- La$_{2}$GeI$_{2}$ (P$\bar{3}$m1, no. 164), positive charge carriers (holes): HSE06 + SOC thermopower S with 1e+18 carriers/cm³ at 900 K -221 uV/K, thermopower S with 1e+19 carriers/cm³ at 900 K -11 uV/K, thermopower S with 1e+20 carriers/cm³ at 900 K 363 uV/K, thermopower S with 1e+21 carriers/cm³ at 900 K 193 uV/K
- BaSF (C2/m, no. 12), positive charge carriers (holes): r2SCAN + SOC thermopower S with 1e+18 carriers/cm³ at 900 K 805 uV/K, thermopower S with 1e+19 carriers/cm³ at 900 K 606 uV/K, thermopower S with 1e+20 carriers/cm³ at 900 K 408 uV/K, thermopower S with 1e+21 carriers/cm³ at 900 K 206 uV/K
- double perovskite barium lutetium tantalate, positive charge carriers (holes): r2SCAN + SOC thermopower S with 1e+18 carriers/cm³ at 900 K 850 uV/K, thermopower S with 1e+19 carriers/cm³ at 900 K 652 uV/K, thermopower S with 1e+20 carriers/cm³ at 900 K 454 uV/K, thermopower S with 1e+21 carriers/cm³ at 900 K 259 uV/K
- gamma-selenium(IV) oxide (Pmc2$_{1}$, no. 26), electron transport: r2SCAN + SOC thermopower S with 1e+18 carriers/cm³ at 900 K -712 uV/K, thermopower S with 1e+19 carriers/cm³ at 900 K -514 uV/K, thermopower S with 1e+20 carriers/cm³ at 900 K -317 uV/K, thermopower S with 1e+21 carriers/cm³ at 900 K -135 uV/K
- BiCdO2Cl (P21/m), electrons: HSE06 + SOC thermopower S with 1e+18 carriers/cm³ at 900 K -674 uV/K, thermopower S with 1e+19 carriers/cm³ at 900 K -476 uV/K, thermopower S with 1e+20 carriers/cm³ at 900 K -284 uV/K, thermopower S with 1e+21 carriers/cm³ at 900 K -124 uV/K
- Ta2PdSe2S4 (C2/m), holes: HSE06 + SOC thermopower S with 1e+18 carriers/cm³ at 900 K -6 uV/K, thermopower S with 1e+19 carriers/cm³ at 900 K -5 uV/K, thermopower S with 1e+20 carriers/cm³ at 900 K 4 uV/K, thermopower S with 1e+21 carriers/cm³ at 900 K 16 uV/K
- Zn$_{4}$P$_{6}$S$_{18}$ (C2/m, no. 12), electron transport: HSE06 + SOC thermopower S with 1e+18 carriers/cm³ at 900 K -685 uV/K, thermopower S with 1e+19 carriers/cm³ at 900 K -486 uV/K, thermopower S with 1e+20 carriers/cm³ at 900 K -287 uV/K, thermopower S with 1e+21 carriers/cm³ at 900 K -73 uV/K
- Y2MgGe2 (P4/mbm), holes: HSE06 + SOC thermopower S with 1e+18 carriers/cm³ at 900 K 5 uV/K, thermopower S with 1e+19 carriers/cm³ at 900 K 5 uV/K, thermopower S with 1e+20 carriers/cm³ at 900 K 5 uV/K, thermopower S with 1e+21 carriers/cm³ at 900 K 5 uV/K
- AgIn3Sb2Te2 (P-4m2), holes: r2SCAN + SOC (remark: The undoped crystal's own electrons and holes change the coefficient by 10 μV/K or more up to 10¹⁹ per cm³ at 300 K, up to 10¹⁹ at 600 K and up to 10²⁰ at 900 K, and the second set's often at heavier doping and lower temperature too. Those values, of which some even have their sign reversed, hang on the gap, and on giving electrons and holes the same relaxation time. r2SCAN usually makes a gap too narrow. HSE06 gives these bands a gap of 0.27 eV) thermopower S with 1e+18 carriers/cm³ at 900 K -80 uV/K, thermopower S with 1e+20 carriers/cm³ at 900 K 186 uV/K, thermopower S with 1e+21 carriers/cm³ at 900 K 84 uV/K
- SrGa2Se4 (Cccm), holes: HSE06 + SOC thermopower S with 1e+18 carriers/cm³ at 900 K 722 uV/K, thermopower S with 1e+19 carriers/cm³ at 900 K 524 uV/K, thermopower S with 1e+20 carriers/cm³ at 900 K 326 uV/K, thermopower S with 1e+21 carriers/cm³ at 900 K 135 uV/K
- calcium disulfate (P$\bar{1}$, no. 2), positive charge carriers (holes): HSE06 + SOC (remark: The holes are so heavy that they may hop rather than move in bands, which the calculation assumes) thermopower S with 1e+18 carriers/cm³ at 900 K 851 uV/K, thermopower S with 1e+19 carriers/cm³ at 900 K 652 uV/K, thermopower S with 1e+20 carriers/cm³ at 900 K 454 uV/K, thermopower S with 1e+21 carriers/cm³ at 900 K 257 uV/K
- Nb$_{3}$InO$_{9}$ (P2$_{1}$, no. 4), positive charge carriers (holes): r2SCAN + SOC (remark: The holes are so heavy that they may hop rather than move in bands, which the calculation assumes) thermopower S with 1e+18 carriers/cm³ at 900 K 870 uV/K, thermopower S with 1e+19 carriers/cm³ at 900 K 672 uV/K, thermopower S with 1e+20 carriers/cm³ at 900 K 473 uV/K, thermopower S with 1e+21 carriers/cm³ at 900 K 276 uV/K
- Hg$_{5}$TlCl$_{11}$ (C2/m, no. 12), positive charge carriers (holes): HSE06 + SOC thermopower S with 1e+18 carriers/cm³ at 900 K 692 uV/K, thermopower S with 1e+19 carriers/cm³ at 900 K 494 uV/K, thermopower S with 1e+20 carriers/cm³ at 900 K 294 uV/K, thermopower S with 1e+21 carriers/cm³ at 900 K 91 uV/K
- ZnS2 (Pa-3), holes: r2SCAN + SOC thermopower S with 1e+18 carriers/cm³ at 900 K 689 uV/K, thermopower S with 1e+19 carriers/cm³ at 900 K 491 uV/K, thermopower S with 1e+20 carriers/cm³ at 900 K 295 uV/K, thermopower S with 1e+21 carriers/cm³ at 900 K 121 uV/K
- NbCu$_{3}$Se$_{2}$S$_{2}$ (Cmm2, no. 35), positive charge carriers (holes): HSE06 + SOC thermopower S with 1e+18 carriers/cm³ at 900 K 706 uV/K, thermopower S with 1e+19 carriers/cm³ at 900 K 508 uV/K, thermopower S with 1e+20 carriers/cm³ at 900 K 318 uV/K, thermopower S with 1e+21 carriers/cm³ at 900 K 150 uV/K
- La$_{4}$N$_{2}$Se$_{2}$S (C2/m, no. 12), electron transport: HSE06 + SOC thermopower S with 1e+18 carriers/cm³ at 900 K -668 uV/K, thermopower S with 1e+19 carriers/cm³ at 900 K -470 uV/K, thermopower S with 1e+20 carriers/cm³ at 900 K -272 uV/K, thermopower S with 1e+21 carriers/cm³ at 900 K -86 uV/K
- strontium tetraborate (Pmn2$_{1}$, no. 31), electron transport: r2SCAN + SOC thermopower S with 1e+18 carriers/cm³ at 900 K -709 uV/K, thermopower S with 1e+19 carriers/cm³ at 900 K -511 uV/K, thermopower S with 1e+20 carriers/cm³ at 900 K -317 uV/K, thermopower S with 1e+21 carriers/cm³ at 900 K -151 uV/K
- CuLi$_{3}$O$_{3}$ (P4$_{2}$/mnm, no. 136), electron transport: HSE06 + SOC thermopower S with 1e+18 carriers/cm³ at 900 K -776 uV/K, thermopower S with 1e+19 carriers/cm³ at 900 K -577 uV/K, thermopower S with 1e+20 carriers/cm³ at 900 K -380 uV/K, thermopower S with 1e+21 carriers/cm³ at 900 K -186 uV/K
- VBO$_{4}$ (I$\bar{4}$, no. 82), positive charge carriers (holes): r2SCAN + SOC thermopower S with 1e+18 carriers/cm³ at 900 K 888 uV/K, thermopower S with 1e+19 carriers/cm³ at 900 K 690 uV/K, thermopower S with 1e+20 carriers/cm³ at 900 K 491 uV/K, thermopower S with 1e+21 carriers/cm³ at 900 K 293 uV/K
- TlC$_{4}$O$_{2}$F$_{2}$ (P$\bar{1}$, no. 2), electron transport: r2SCAN + SOC thermopower S with 1e+18 carriers/cm³ at 900 K -651 uV/K, thermopower S with 1e+19 carriers/cm³ at 900 K -453 uV/K, thermopower S with 1e+20 carriers/cm³ at 900 K -257 uV/K, thermopower S with 1e+21 carriers/cm³ at 900 K -73 uV/K
- Ba4Si2Te5Se3 (P1), holes: r2SCAN + SOC thermopower S with 1e+18 carriers/cm³ at 900 K 629 uV/K, thermopower S with 1e+19 carriers/cm³ at 900 K 432 uV/K, thermopower S with 1e+20 carriers/cm³ at 900 K 241 uV/K, thermopower S with 1e+21 carriers/cm³ at 900 K 83 uV/K
- Al(TeO3)F (P21/c), electrons: HSE06 + SOC thermopower S with 1e+18 carriers/cm³ at 900 K -781 uV/K, thermopower S with 1e+19 carriers/cm³ at 900 K -583 uV/K, thermopower S with 1e+20 carriers/cm³ at 900 K -385 uV/K, thermopower S with 1e+21 carriers/cm³ at 900 K -190 uV/K
- La2Mo2O9 (P1), electrons: r2SCAN + SOC (remark: The electrons are so heavy that they may hop rather than move in bands, which the calculation assumes) thermopower S with 1e+18 carriers/cm³ at 900 K -814 uV/K, thermopower S with 1e+19 carriers/cm³ at 900 K -616 uV/K, thermopower S with 1e+20 carriers/cm³ at 900 K -418 uV/K, thermopower S with 1e+21 carriers/cm³ at 900 K -222 uV/K
- SnCdF$_{6}$ (R$\bar{3}$, no. 148), positive charge carriers (holes): r2SCAN + SOC thermopower S with 1e+18 carriers/cm³ at 900 K 897 uV/K, thermopower S with 1e+19 carriers/cm³ at 900 K 699 uV/K, thermopower S with 1e+20 carriers/cm³ at 900 K 500 uV/K, thermopower S with 1e+21 carriers/cm³ at 900 K 301 uV/K
- silver gallium ditelluride (P$\bar{4}$m2, no. 115), positive charge carriers (holes): r2SCAN + SOC (remark: The undoped crystal's own electrons and holes change the coefficient by 10 μV/K or more up to 10¹⁹ per cm³ at 300 K, up to 10¹⁹ at 600 K and up to 10²⁰ at 900 K, and the second set's often at heavier doping and lower temperature too. Those values, of which some even have their sign reversed, hang on the gap, and on giving electrons and holes the same relaxation time. r2SCAN usually makes a gap too narrow. HSE06 gives these bands a gap of 0.31 eV) thermopower S with 1e+18 carriers/cm³ at 900 K -84 uV/K, thermopower S with 1e+19 carriers/cm³ at 900 K -47 uV/K, thermopower S with 1e+20 carriers/cm³ at 900 K 174 uV/K, thermopower S with 1e+21 carriers/cm³ at 900 K 118 uV/K
- BaSr3Sb2O (I4mm), holes: r2SCAN + SOC (remark: The undoped crystal's own electrons and holes change the coefficient by 10 μV/K or more up to 10¹⁸ per cm³ at 900 K, and the second set's often at heavier doping and lower temperature too. Those values hang on the gap, and on giving electrons and holes the same relaxation time. r2SCAN usually makes a gap too narrow. HSE06 gives these bands a gap of 1.13 eV) thermopower S with 1e+18 carriers/cm³ at 900 K 539 uV/K, thermopower S with 1e+19 carriers/cm³ at 900 K 373 uV/K, thermopower S with 1e+20 carriers/cm³ at 900 K 190 uV/K, thermopower S with 1e+21 carriers/cm³ at 900 K 75 uV/K
- K3SbS4 (Cmc21), holes: HSE06 + SOC thermopower S with 1e+18 carriers/cm³ at 900 K 778 uV/K, thermopower S with 1e+19 carriers/cm³ at 900 K 579 uV/K, thermopower S with 1e+20 carriers/cm³ at 900 K 382 uV/K, thermopower S with 1e+21 carriers/cm³ at 900 K 190 uV/K
- potassium magnesium trichloride (P4/mbm, no. 127), positive charge carriers (holes): HSE06 + SOC thermopower S with 1e+18 carriers/cm³ at 900 K 799 uV/K, thermopower S with 1e+19 carriers/cm³ at 900 K 600 uV/K, thermopower S with 1e+20 carriers/cm³ at 900 K 403 uV/K, thermopower S with 1e+21 carriers/cm³ at 900 K 210 uV/K
- SiP2O7 (P21/c), electrons: r2SCAN + SOC thermopower S with 1e+18 carriers/cm³ at 900 K -549 uV/K, thermopower S with 1e+19 carriers/cm³ at 900 K -352 uV/K, thermopower S with 1e+20 carriers/cm³ at 900 K -168 uV/K
- ScAl(BO3)2 (R-3), electrons: HSE06 + SOC thermopower S with 1e+18 carriers/cm³ at 900 K -849 uV/K, thermopower S with 1e+19 carriers/cm³ at 900 K -651 uV/K, thermopower S with 1e+20 carriers/cm³ at 900 K -453 uV/K, thermopower S with 1e+21 carriers/cm³ at 900 K -256 uV/K
- AuAgBaSiTe$_{4}$ (C2, no. 5), electron transport: HSE06 + SOC thermopower S with 1e+18 carriers/cm³ at 900 K -29 uV/K, thermopower S with 1e+19 carriers/cm³ at 900 K -278 uV/K, thermopower S with 1e+20 carriers/cm³ at 900 K -160 uV/K
- Li2AuTl (F-43m), electrons: r2SCAN + SOC (remark: The undoped crystal's own electrons and holes change the coefficient by 10 μV/K or more up to 10²¹ per cm³ at 300 K, up to 10²¹ at 600 K and up to 10²¹ at 900 K, and the second set's often at heavier doping and lower temperature too. Those values hang on the overlap, and on giving electrons and holes the same relaxation time. r2SCAN can close a real gap. HSE06 gives these bands no gap) thermopower S with 1e+18 carriers/cm³ at 900 K -1 uV/K, thermopower S with 1e+19 carriers/cm³ at 900 K -1 uV/K, thermopower S with 1e+20 carriers/cm³ at 900 K -1 uV/K, thermopower S with 1e+21 carriers/cm³ at 900 K -1 uV/K